When a random alloy of Lu0.125Gd0.875TaO4 [P2/c] is calculated with r²SCAN, the mean atomic volume is 13 A^3/atom.

We ran r²SCAN on Rh3Nb2Mg [P4/mmm] and found that its optical reflectivity R at 450 nm is 53 %, its optical reflectivity R at 550 nm is 61 %, its optical reflectivity R at 633 nm is 63 % and its optical reflectivity R at 650 nm is 62 %.

We ran r2SCAN+rVV10 with HSE06 band edges on a substitutional silicon impurity at the gallium site in GaCuTeSe [Cc] (in the growth that favours it most) (remark: further charges may be stable) and found that its energy of defect formation with the Fermi level at the gap centre is 0.81 eV.

We ran r²SCAN on the (201) facet of Zr2HfSi2 [P4/mbm] and found that its surface energy σ is 2.0 J/m^2.